Q: What does r²SCAN give for V2Cr3Ge (P6_3/mmc)?
A: The net magnetic moment is 0.00 μB/formula unit.

Task: estimate the r²SCAN result for Tb6ThSe8 (Cmmm) (remark: 4f moments left out).
Answer: net magnetic moment 0.00 μB/formula unit

Q: What does DFT-LDA give for D019 Fe3Sn (P6_3/mmc)?
A: The net magnetic moment is 6.63 μB/formula unit.

Task: estimate the DFT-LDA result for TaRuCoCu (Pmmm).
Answer: net magnetic moment 0.40 μB/formula unit

Task: estimate the r²SCAN result for ErAlWO6 (P312) (remark: 4f moments left out).
Answer: net magnetic moment 0.00 μB/formula unit

Q: What does HSE06+D3 give for HgH2PO4 (P2_1/c)?
A: The net magnetic moment is 0.00 μB/formula unit.

Q: What does DFT-LDA give for Cr3NiBi4 (P-3m1) (remark: another spin order may be lower)?
A: The net magnetic moment is 10.33 μB/formula unit.

Task: estimate the r²SCAN result for stannite-type Cu2HgSnTe4.
Answer: net magnetic moment 0.00 μB/formula unit

Q: What does r²SCAN give for Hf2Re3Os (Ama2)?
A: The net magnetic moment is 0.00 μB/formula unit.

Task: estimate the r²SCAN result for CaLa2Se4 (I-42d).
Answer: net magnetic moment 0.00 μB/formula unit

Task: estimate the r²SCAN result for ScRhGa2 (Cmcm).
Answer: net magnetic moment 0.00 μB/formula unit

Q: What does DFT-LDA give for Ir3Co4 (R3m) (remark: another spin order may be lower)?
A: The net magnetic moment is 6.08 μB/formula unit.

Task: estimate the r²SCAN result for pyrochlore Lu2Ge2O7 (Fd-3m).
Answer: net magnetic moment 0.00 μB/formula unit

Q: What does OFR2 give for Co5Ni (Cmmm)?
A: The net magnetic moment is 8.98 μB/formula unit.

Task: estimate the GGA-PBEsol result for FeNiPt5 (Imm2) (remark: another spin order may be lower).
Answer: net magnetic moment 4.78 μB/formula unit

Task: estimate the DFT-LDA result for NiGaSi2O6 (R3) (remark: another spin order may be lower).
Answer: net magnetic moment 1.17 μB/formula unit

Task: estimate the r²SCAN result for Fe4CoPd15 (P4/mmm).
Answer: net magnetic moment 20.90 μB/formula unit

Task: estimate the GGA-PBEsol result for LaPt3Be2 (P6/mmm).
Answer: net magnetic moment 0.00 μB/formula unit

Task: estimate the SCAN result for cubic SrRuO3.
Answer: net magnetic moment 2.00 μB/formula unit

Task: estimate the r²SCAN result for Mo4Ni5Si3 (P2/m).
Answer: net magnetic moment 0.52 μB/formula unit

Q: What does GGA-PBE give for HfTa2O7 (Ima2)?
A: The net magnetic moment is 0.00 μB/formula unit.

Task: estimate the GGA-PBE result for ErRh3B2 (P6/mmm) (remark: 4f moments left out).
Answer: net magnetic moment 0.00 μB/formula unit

Task: estimate the r²SCAN+rVV10 result for BaYSbS (P4/nmm).
Answer: net magnetic moment 0.00 μB/formula unit

Q: What does GGA-PBEsol give for Ta4Co3Ru5Al4 (P-43m) (remark: another spin order may be lower)?
A: The net magnetic moment is 2.82 μB/formula unit.

Q: What does r²SCAN give for Ti5Pd6Al (Cmmm)?
A: The net magnetic moment is 0.76 μB/formula unit.

Task: estimate the r²SCAN result for NbPtGe (Pnma).
Answer: net magnetic moment 0.00 μB/formula unit

Q: What does HSE give for Mg3CuO4 (P2/m) (remark: another spin order may be lower)?
A: The net magnetic moment is 1.00 μB/formula unit.

Q: What does r²SCAN give for Y2V2Fe15 (R-3m)?
A: The net magnetic moment is 32.76 μB/formula unit.

Task: estimate the WC result for RbZrFeAs2 (I-4m2) (remark: another spin order may be lower).
Answer: net magnetic moment 3.0 μB/formula unit

Q: What does r²SCAN give for HfZrCo2Cu2Zn2 (P-4m2) (remark: another spin order may be lower)?
A: The net magnetic moment is 3.09 μB/formula unit.

Task: estimate the r²SCAN+rVV10 result for B2CS (P-4m2).
Answer: net magnetic moment 0.00 μB/formula unit

Q: What does r²SCAN give for Ba2PtAg (Amm2)?
A: The net magnetic moment is 0.00 μB/formula unit.